First-principles data

Within r²SCAN, intermetallic SrAu6In4 (P-6) is found to have an interband imaginary permittivity ε″ at 3 eV of 8.9 and an interband imaginary permittivity ε″ at 5 eV of 3.7.

intermetallic MgTiRh2 (P4/mmm) was studied in r²SCAN, where its elastic constant C11 equals 296 GPa, its elastic constant C12 equals 120 GPa, its elastic constant C13 equals 94.5 GPa, its elastic constant C33 equals 243 GPa, its elastic constant C44 equals 73.5 GPa and its elastic constant C66 equals 87.9 GPa.

Cd3CaO4 (Cmmm) (-0.5% biaxial strain in the (001) plane) was studied in B1WC, where its calculated direct gap E_g,dir equals 1.362 eV.

sodium lithium magnesium selenide (NaLiMgSe2) (P3m1) was studied in MS1, where its average volume per atom equals 22.4 Å³/atom.

Within r²SCAN, lithium rhodium fluoride (Li3RhF6) (R-3) is found to have an energy above hull (E_hull) of 18 meV atom⁻¹, an E_coh per atom of 4.18 eV per atom and a ρ_calc of 3.76 g cm⁻³.

Within r²SCAN, La2Fe5B4 (Fmmm) is found to have a magnetisation μ_0M of 0.42 T and a spin polarization at E_F of 9 %.

Within r²SCAN, scandium bismuth nitride (Sc3BiN) (Cmcm) is found to have a bulk modulus K of 89 GPa.

intermetallic MgGa6Sn (Amm2) was studied in r²SCAN, where its d_NN(Ga–Ga) equals 2.70 angstrom, its shortest Mg–Ga distance equals 2.88 angstrom and its shortest Ga–Sn distance equals 2.90 angstrom.